DFT results

r2SCAN+rVV10 and r2SCAN predicts that Y2TeS2 (space group Immm) has an electron Frohlich coupling of 1.31, an electron polaron binding of 43 meV, an electron polaron mass of 0.55 m_e, a hole Frohlich coupling of 1.32, a hole polaron binding of 44 meV and a hole polaron mass of 0.54 m_e. LDA (VWN) predicts that AuS (space group Fm-3m) has a density of states within about 0.2 eV of the Fermi level of 0.452 states/eV per atom and a mean Fermi velocity of 10.24 10⁵ m/s. r2SCAN+rVV10 with HSE06 band edges gives I-site Te in ThNI (space group P4/nmm) (Δμ at the growth limit of lowest defect ΔHf) a formation energy with Fermi level in mid gap of 0.30 eV. r2SCAN with HSE06 band edges predicts that O-site F in Mg2GeO4 (space group Pnma) (crystallographic site 8d, x/a = 0.16, y/b = 0.52, z/c = 0.27) (remark: further charges may be stable) has a zero phonon line (hole capture at charge -1) of 4.20 eV, a relaxation energy (hole capture at charge -1) of 1.45 eV, a mean phonon energy (hole capture at charge -1) of 60 meV, a lower bound on the Huang Rhys factor (hole capture at charge -1) of 24.3, a classical barrier to nonradiative capture (hole capture at charge -1) of 1.31 eV and an emission peak if radiative (hole capture at charge -1) of 2.75 eV. r2SCAN predicts that Sr5Au2Bi (space group I4/mcm) has a bulk modulus of 30 GPa. PBEsol gives KIO3 (space group P63) a lowest optical phonon at the zone centre (negative if imaginary) of 35.63 cm⁻¹. PBEsol predicts that ScBi2SbS6 (space group P1) (uniaxially strained by +1.2% along [001]) has a volume of 25.5 Å³ per atom. r2SCAN gives Cs2UO4 (space group I4/mmm) (temperature: 600 K) a median free path (heat carriers) of 5.0 nm, a median speed (heat carriers) of 2.2 km/s and a median lifetime (heat carriers) of 2.8 ps. r2SCAN gives Ca5Au2O8 (space group I4/mmm) a formation energy of -2.24 eV per atom. r2SCAN+rVV10 predicts that CeYBr5 (space group P21/m) has a calculated least direct gap of 0.33 eV. PBEsol predicts that BaZnAgGe2 (space group I-4m2) has a density of states within about 0.2 eV of the Fermi level of 0.293 states/eV per atom, a shear modulus (Hill average) of 37.09 GPa, a Young's modulus (Hill average) of 93.29 GPa, an elastic constant C11 of 112.9 GPa, an elastic constant C12 of 33.78 GPa and an elastic constant C13 of 46.45 GPa. PBEsol gives U3O8 (space group Cmmm) a net magnetic moment of 0.18 μB per atom.